First-principles data

| crystal | space group | case | observed | method | remark | result |
|---|---|---|---|---|---|---|
| AlB2N2P | I-4m2 | - | - | DFT-PBEsol | - | minimum optical phonon frequency ω_min at the Γ point (imaginary modes negative) 277.3 1/cm |
| InBr3 (indium(III) bromide) | C2/m | at 600 K | - | r2SCAN+rVV10 | - | median mean free path of heat carriers 8.9 nm; median group velocity of heat-carrying phonons 1.4 km/s; median relaxation time of heat-carrying phonons 5.5 ps |
| K3TiF8 | Cmcm | - | - | r2SCAN shifted to the HSE06 gap | - | refractive index n (λ → ∞) 1.45; high-frequency dielectric constant 2.11; real part of the complex refractive index at 589 nm 1.47; Δn(λ → ∞) 0.108; birefringence at a wavelength of 589 nm 0.123; Abbe number 44 |
| SrLaBi2S6 (0 1 0) surface | P2_1/c | top layer S, then S (out of BiS), Bi (out of BiS) and S, from the bulk band edges | - | r2SCAN+rVV10 | - | surface ionization potential 4.90 eV |
| HfAuAl | P-62m | - | - | DFT (r2SCAN) | - | DOS at the Fermi level 0.27 per eV per atom |
| Pt2Se3Te | - | neutral point defect V_Pt (next to 5 Se and 1 Te) in a sheet, 24-atom cell | - | r2SCAN+D3(BJ) | doubtful: the cell, or its vacuum, may be too small for this result | average outward relaxation of the first-neighbor shell around the defect 0.136 Å; displacement d_max of the most displaced host atom 0.717 Å |
| YAg2Si2 | I4/mmm | - | - | vdW-DF3-opt1 | - | formation energy from the elements -0.44 eV atom⁻¹ |
| FeSb2O4 | P4_2/m | - | FeSb2O4 (schafarzikite, P42/mbc): density 5.53 g/cm³ (single crystal) | r2SCAN+U | - | energy above the convex hull 136 meV atom⁻¹; mass per unit volume 5.12 g/cc; E_form (SOC) -1.369 eV atom⁻¹ |
| AuAlS2 | P4_2/m | - | - | TASK | doubtful | directionally averaged hole effective mass (harmonic mean) 1.526 m0 |
| Zn4Se3S | P-43m | - | - | B1WC | - | calculated bandgap 2.41 eV |
| MgBeTe2 | Pmn21 | holes | - | HSE06 + SOC | - | largest ratio of power factor to scattering time at 300 K 4.9 ×10¹⁰ W/(m K² s); largest ratio of power factor to scattering time at 600 K 15 ×10¹⁰ W/(m K² s); largest ratio of power factor to scattering time at 900 K 27 ×10¹⁰ W/(m K² s) |
| Ca2CuAuN | P4/mmm | - | - | DFT (r2SCAN) | - | modulus of elasticity in shear 39.0 GPa; Young modulus 100 GPa; lateral contraction ratio ν 0.28; mass per unit volume 6.42 g/cc; inverse volume compressibility 75.9 GPa; universal anisotropy 0.56 |
| CaPo (calcium polonide) | Fm-3m | at 600 K | - | r2SCAN+rVV10 | - | frequency at which the normalised accumulated lattice thermal conductivity reaches 50% 43 1/cm; frequency at which the normalised accumulated lattice thermal conductivity reaches 90% 67 1/cm |
| SnPO3F (tin(II) monofluorophosphate) | P2_1/c | point defect In_Sn | - | r2SCAN+rVV10 with HSE06 band edges | - | unpaired electron number in the q = +1 state 0.00; unpaired electron number in the q = 0 state 1; unpaired electron number in the q = -1 state 0.00 |
| CdSnAsP | I2_12_12_1 | point defect V_Cd | - | DD-RSH-CAM | - | donor level (0/+) above Ev 0.37 eV; donor level (0/+) below Ec 0.41 eV; transition level (2-/0) above Ev 0.43 eV; transition level (2-/0) below Ec 0.35 eV |
| RbKCu4Cl4I2 | Pm | - | - | SG4 | - | conduction-band effective mass 0.38 m0 |
| ilmenite-type CuVO3 | R-3 | point defect C_O | - | hybrid DFT (HSE06) | - | double donor level (+/2+) above Ev 0.27 eV; double donor level (+/2+) below Ec 1.19 eV; transition level (-/+) above Ev 0.64 eV; transition level (-/+) below Ec 0.81 eV; double acceptor level (2-/-) above Ev 0.90 eV; double acceptor level (2-/-) below Ec 0.55 eV |
| CsPb2TiCl8 | P-1 | - | - | r2SCAN+U+rVV10 shifted to the HSE06 gap | - | refractive index n (λ → ∞) 1.91; high-frequency dielectric constant 3.66; real part of the complex refractive index at 589 nm 1.96; Δn(λ → ∞) 0.060; birefringence at a wavelength of 589 nm 0.067; E_onset (direct absorption, α = 1/μm) 4.09 eV |
| La2Rh4AuSn3 | P-4m2 | - | - | DFT (r2SCAN) | - | ρλ figure of merit along the worst transport axis 41.2 ×10⁻¹⁶ Ω m² |
| Ca2GeSiN4 | I-4 | - | - | DFT (r2SCAN) | - | max. EO coefficient rij 3.39 pm/V; largest EO figure of merit n³r 37.7 pm/V; highest n³r normalized by the relative permittivity in the field direction 2.14 pm/V |
| BeZn3Te3S | R3m | - | - | PET-OMAD-S (machine-learned potential) | - | formation energy from the elements -0.46 eV atom⁻¹ |
| TiFe2Pt3 | Pmmm | - | - | r2SCAN + SOC | - | orbital magnetic moment of titanium with spins along the b axis -0.002 μ_B |
| AgUVO6 | P21/c | - | - | DFT (r2SCAN) | - | formation energy from the elements -2.48 eV atom⁻¹ |
| HgBeTe2 | Cm | - | - | r2SCAN + SOC | The undoped crystal's own electrons and holes change the coefficient by 10 μV/K or more up to 10¹⁸ per cm³ at 900 K, and the second set's often at heavier doping and lower temperature too. Those values hang on the gap, and on giving electrons and holes the same relaxation time. r2SCAN usually makes a gap too narrow. HSE06 gives these bands a gap of 1.37 eV | Seebeck coefficient at zero doping and T = 600 K -56 uV/K; Seebeck coefficient at zero doping and T = 900 K -89 uV/K |